Simulation summary

Compound	Symmetry	Theory	Bare Drude plasma energy [eV]	Unscreened plasma energy (minimum over polarisation directions) [eV]	Energy of the lowest plasmon mode [eV]	Plasmonic figure of merit −ε′/ε″ at 633 nm	Percentage of solar radiation absorbed by an opaque slab [%]	Luminous transmittance T_lum for a 10 nm thin film [%]
Ca2Au3Sb	Fmmm	r2SCAN	3.54	1.26	11.48	0.03	46	31